First-principles data

Compound, Symmetry, Method, Result
Ti3C2, R3m, GFN1-xTB (tight binding), "unit-cell volume (hexagonal axes, Z = 3) 174.0 Å³"
Na2In2SiSe6, Cc, r2SCAN+rVV10, unit-cell volume (44 atoms) 1229 Å³; volume per atom 27.93 Å³
Fe4Ni, C2/m, MACE-MPA-0 (machine-learned potential), unit-cell volume 117.9 Å³; number of atoms in the cell 10; volume per atom 11.79 Å³
BaSrPdZn, R3m, r2SCAN+SOC, unit-cell volume (hexagonal axes) 427.5 Å³; number of formula units Z 3
NbMo2O6, P42/mnm, DFT-PBEsol, unit-cell volume 201.4 Å³; number of atoms in the cell 18; volume per atom 11.19 Å³
LaInAl2O6, R32, DFT-PBEsol, "unit-cell volume (hexagonal axes, 30 atoms) 313.4 Å³; volume per atom 10.45 Å³"
TaNbAsP, Imm2, SevenNet-0 (machine-learned potential), unit-cell volume (8 atoms) 136.5 Å³
CuScSe2, P3m1, r2SCAN+rVV10, unit-cell volume 82.56 Å³; number of formula units Z 1; volume per atom 20.64 Å³
Pt5Cd, Cmmm, DFT-r2SCAN, unit-cell volume (12 atoms) 189.4 Å³
Ba3SrSe3Te, Immm, PET-OMAD-S (machine-learned potential), unit-cell volume 570.9 Å³; number of formula units Z 2
full-Heusler Ru2VSi, -, DFT-r2SCAN, unit-cell volume (16 atoms) 205.0 Å³
NbVMoAu, P4/nmm, DFT-PBEsol, unit-cell volume (Z = 2) 126.1 Å³
strontium metatantalate, P-31m, DFT-PBEsol, unit-cell volume (9 atoms) 128.4 Å³; volume per atom 14.26 Å³
Ga2GeBr8, C2/m, rev-vdW-DF2, unit-cell volume 709.5 Å³; number of atoms in the cell 22
Sr2ZnSeO6, Fm-3m, DFT-r2SCAN, unit-cell volume 463.3 Å³; number of formula units Z 4; volume per atom 11.58 Å³
Ga3Al10O17, Cmcm, DFT-r2SCAN, unit-cell volume 1258 Å³; number of atoms in the cell 120; volume per atom 10.48 Å³
TlRh2O4, R-3m, DFT-r2SCAN, "unit-cell volume (hexagonal axes, Z = 6) 629.6 Å³; volume per atom 14.99 Å³"
Y3Co2Ni, P4/mmm, DFT-PBEsol, unit-cell volume 108.7 Å³; number of atoms in the cell 6
Rh2SbTe2, P63/mmc, r2SCAN+rVV10, unit-cell volume (10 atoms) 220.9 Å³
Sn2Si3Ge5, C2, GFN1-xTB (tight binding), unit-cell volume 494.2 Å³; number of formula units Z 2
Mg2CdSnSe4, Pmmm, SevenNet-l3i5 (machine-learned potential), unit-cell volume (Z = 1) 187.8 Å³; volume per atom 23.47 Å³
BiAlO3, Amm2, DFT-r2SCAN, unit-cell volume 111.7 Å³; number of atoms in the cell 10; volume per atom 11.17 Å³
tetravanadium heptoxide, P-1, DFT-HSE06, unit-cell volume 221.3 Å³; number of atoms in the cell 22
Ti6C5S, C2/m, DFT-PBEsol, unit-cell volume 256.7 Å³; number of formula units Z 2